- MgGa2SiAs4 (space group I-42m), Al on Mg's site: HSE06 (0/+) charge transition level above the VBM 1.54 eV, (0/+) charge transition level below the CBM 0.01 eV
- Ge4SeS3 (space group P-1), N on Se's site: HSE06 (remark: further charges may be stable) (−/0) charge transition level above the VBM 0.21 eV, (−/0) charge transition level below the CBM 1.43 eV
- Hf2N2S (space group P-3m1), S vacancy: DD-RSH-CAM (remark: further charges may be stable) (+/2+) charge transition level above the VBM 1.35 eV, (+/2+) charge transition level below the CBM 0.54 eV, (0/+) charge transition level above the VBM 1.67 eV, (0/+) charge transition level below the CBM 0.22 eV
- orthorhombic Dy2OS2 (space group No. 62), O-on-S antisite (O_S), 4c site (0.4, 0.25, 0.01): r2SCAN with HSE06 band edges (remark: 4f levels left out) (0/+) charge transition level above the VBM 0.23 eV, (0/+) charge transition level below the CBM 2.90 eV
- orthorhombic MgCd2ZnO4 (space group No. 74), H in an interstitial position (H_i): r2SCAN with HSE06 band edges (0/+) charge transition level above the VBM 1.92 eV, (0/+) charge transition level below the CBM 0.01 eV
- cubic AgIn5S8 (space group No. 216), substitutional Sn on the In site (Sn_In), 16e Wyckoff site, (x, y, z) = (0.63, 0.63, 0.63): r2SCAN with HSE06 band edges (0/+) charge transition level above the VBM 0.94 eV, (0/+) charge transition level below the CBM 0.01 eV
- monoclinic Cu2HgGeTe2Se2 (space group No. 5), substitutional Al on the Ge site (Al_Ge): HSE06 (−/0) charge transition level above the VBM 0.06 eV, (−/0) charge transition level below the CBM 0.36 eV
- triclinic SrZr(PO4)2 (space group No. 2), substitutional Li on the Sr site (Li_Sr): HSE06 (remark: further charges may be stable) (−/0) charge transition level above the VBM 0.81 eV, (−/0) charge transition level below the CBM 5.28 eV
- monoclinic BaSi(PO4)2 (space group No. 12), Si vacancy (V_Si): HSE06 (remark: further charges may be stable) (2−/−) charge transition level above the VBM 1.57 eV, (2−/−) charge transition level below the CBM 5.83 eV, (3−/2−) charge transition level above the VBM 2.88 eV, (3−/2−) charge transition level below the CBM 4.51 eV, (4−/3−) charge transition level above the VBM 3.37 eV, (4−/3−) charge transition level below the CBM 4.03 eV
- melt-quenched amorphous Si42.86N57.14 (at.%), substitutional B on the Si site (B_Si), site-averaged: HSE06 (remark: this method failed its lab check in oxides; a learned potential made the glass; the carrier often lies away from the defect) (−/0) charge transition level above the VBM 0.82 eV, (−/0) charge transition level below the CBM 3.39 eV
- triclinic C2H8NNaO6P2 (space group No. 2), Na vacancy (V_Na): r2SCAN+rVV10 with HSE06 band edges (remark: further charges may be stable) (−/0) charge transition level above the VBM 2.03 eV, (−/0) charge transition level below the CBM 5.20 eV
- Cu2InGaO4 (space group P-3m1), In on Cu's site: r2SCAN with HSE06 band edges (remark: further charges may be stable) (+/2+) charge transition level above the VBM 0.66 eV, (+/2+) charge transition level below the CBM 1.21 eV, (0/+) charge transition level above the VBM 1.24 eV, (0/+) charge transition level below the CBM 0.63 eV
- ZnSc2S4 (space group Fd-3m), Sc vacancy: r2SCAN with HSE06 band edges (remark: further charges may be stable) (+/3+) charge transition level above the VBM 0.21 eV, (+/3+) charge transition level below the CBM 1.36 eV, (3−/+) charge transition level above the VBM 0.98 eV, (3−/+) charge transition level below the CBM 0.59 eV
- alpha-Al2O3 (space group R-3c), W on Al's site: HSE06 (2+/3+) charge transition level above the VBM 2.18 eV, (2+/3+) charge transition level below the CBM 5.91 eV, (0/+) charge transition level above the VBM 4.17 eV, (0/+) charge transition level below the CBM 3.92 eV, (−/0) charge transition level above the VBM 7.10 eV, (−/0) charge transition level below the CBM 0.99 eV
- tetragonal Cu2InAlSe4 (space group No. 121), substitutional Si on the Al site (Si_Al): r2SCAN with HSE06 band edges (0/+) charge transition level above the VBM 1.16 eV, (0/+) charge transition level below the CBM 0.02 eV
- MgGa2SnAs4 (space group I-42m), Zn on Ga's site: r2SCAN+rVV10 with HSE06 band edges (−/0) charge transition level above the VBM 0.03 eV, (−/0) charge transition level below the CBM 1.14 eV